According to r²SCAN, ZnAlF5·2H2O (#74) has a Zn rms displacement from equilibrium along a, ⟨u_a²⟩^(1/2), at 298 K of 0.081 Å, a square root of the b-axis mean-square displacement of Zn at 298 K of 0.092 Å, an rms thermal displacement of Zn atoms parallel to c at 298 K of 0.099 Å, an Al rms displacement from equilibrium along a, ⟨u_a²⟩^(1/2), at 298 K of 0.067 Å, a square root of the b-axis mean-square displacement of Al at 298 K of 0.074 Å and an rms thermal displacement of Al atoms parallel to c at 298 K of 0.082 Å.